Calculated properties

2H-MoS₂ (P6₃/mmc), N_S–V_Mo center
functional: DFT (r2SCAN)
remark: N_S–v_Mo(-1) can rearrange into a lower defect; the host may rearrange around N_S–v_Mo(-2); N_S–v_Mo can rearrange into a lower defect
charge-state transition level (-/2-) referenced to the VBM: 0.39 eV

HP-clinoenstatite MgSiO₃, Siᵢ
functional: DD-RSH-CAM
charge-state transition level (0/-) referenced to the VBM: 6.68 eV
charge-state transition level (0/-) under the CBM: 2.31 eV
charge-state transition level (-/2-) referenced to the VBM: 7.70 eV
charge-state transition level (-/2-) under the CBM: 1.29 eV

CaMg3SiN4 (I41/a), Mg vacancy, site 16f at 0.02 0.09 0.06
functional: r2SCAN with HSE06 band edges
charge-state transition level (-/2-) referenced to the VBM: 1.43 eV
charge-state transition level (-/2-) under the CBM: 2.28 eV

Cu₂HgSiSe₃S (Cm), V_Cu
functional: hybrid DFT (HSE06)
charge-state transition level (0/-) referenced to the VBM: 0.05 eV
charge-state transition level (0/-) under the CBM: 1.03 eV

WMoS4 (Amm2), Re on Mo's site
functional: DD-RSH-CAM
charge-state transition level (+/0) referenced to the VBM: 1.12 eV
charge-state transition level (+/0) under the CBM: 0.46 eV

larnite (Ca₂SiO₄), F_O, on the 4e position, fractional coordinates 0.28, 0.51, 0.06
functional: r2SCAN with HSE06 band edges
charge-state transition level (+/-) referenced to the VBM: 5.27 eV
charge-state transition level (+/-) under the CBM: 1.37 eV

MgMoTeO6 (P21212), interstitial H
functional: hybrid DFT (HSE06)
charge-state transition level (+/0) referenced to the VBM: 2.63 eV
charge-state transition level (+/0) under the CBM: 1.56 eV

Nd(IO₃)₃ (P2₁/c), Hᵢ
functional: r2SCAN with HSE06 band edges
remark: further charges may be stable; 4f levels left out
charge-state transition level (+/-) referenced to the VBM: 3.29 eV
charge-state transition level (+/-) under the CBM: 1.61 eV

ordered Ga₀.₈Al₀.₂Sb (R3m), Si_Ga, Wyckoff position 3a (0, 0, 0.6)
functional: hybrid DFT (HSE06)
charge-state transition level (+/0) referenced to the VBM: 0.96 eV
charge-state transition level (+/0) under the CBM: 0.00 eV

zinc-blende InP (F-43m), Sn on In's site next to interstitial H
functional: hybrid DFT (HSE06)
charge-state transition level (2+/0) referenced to the VBM: 0.75 eV
charge-state transition level (2+/0) under the CBM: 0.60 eV

Zn₃BeSe₄ (I-42m), vanadium-on-Zn substitution, Wyckoff position 4d (0, 0.5, 0.25)
functional: hybrid DFT (HSE06)
charge-state transition level (+/0) referenced to the VBM: 1.30 eV
charge-state transition level (+/0) under the CBM: 1.68 eV

BiBO₃ (P2₁/c), C_O, on the 4e position, fractional coordinates 0.43, 0.61, 0.33
functional: hybrid DFT (HSE06)
charge-state transition level (0/2-) referenced to the VBM: 2.37 eV
charge-state transition level (0/2-) under the CBM: 2.06 eV